Computed values

Within PET-MAD, harmonic, on a structure that the potential relaxed and DFT didn't, Ni2WAl [P-1] is found to have a ratio of the lowest phonon gap's upper edge to its lower (1 if there is no gap) by a learned potential of 1, a zero-point energy by a learned potential of 38.3 meV per atom and a vibrational entropy at 298 K by a learned potential of 113.2 J/(mol K).